Calculated properties

Task: estimate the BEEF-vdW result for ZrSnS2Se2 (Pm, monoclinic).
Answer: formation energy -0.9 eV per atom

Q: What does SevenNet-0 (machine-learned potential) give for Mo2RhCo (Pmmn, orthorhombic)?
A: The formation energy is -0.1 eV per atom.

Task: estimate the r2SCAN meta-GGA result for Hf2MnPd9 (P4/mmm, tetragonal).
Answer: formation energy -0.7 eV per atom

Task: estimate the r2SCAN meta-GGA result for Ba2SrWO6 (P21/c, monoclinic).
Answer: formation energy -3.0 eV per atom

Q: What does r2SCAN+rVV10 give for a random mixed crystal of CdSn(As0.375P0.625)2 (I-42d, tetragonal)?
A: The formation energy is -0.2 eV per atom.

Task: estimate the DFT (PBEsol) result for NaYSSe (R3m, rhombohedral).
Answer: formation energy -1.8 eV per atom

Q: What does AM05 give for BaSr2CaSe3S (Pm, monoclinic)?
A: The formation energy is -2.0 eV per atom.

Q: What does r2SCAN-L give for MgY2In (Fm-3m, cubic)?
A: The formation energy is -0.4 eV per atom.

Task: estimate the r2SCAN meta-GGA result for claudetite (arsenious oxide) (P21/c, monoclinic).
Answer: formation energy -1.3 eV per atom
Measurements on it find a formation enthalpy of -312.8 kcal/mol for As4O6 (monoclinic, 298 K).

Q: What does BLYP give for fluorite CdF2 (Fm-3m)?
A: The formation energy is -2.2 eV per atom.
As measured, CdF2 (Fm-3m) has a formation enthalpy of -700.4 kJ/mol (298 K, fluorine bomb calorimetry).

Q: What does r2SCAN meta-GGA give for CsOsRhP2 (I-4m2, tetragonal)?
A: The formation energy is -0.7 eV per atom.

Q: What does PET-OMAD-S+D3(BJ) (machine-learned potential) give for HgGeSe (Pmmn)?
A: The formation energy is -0.1 eV per atom.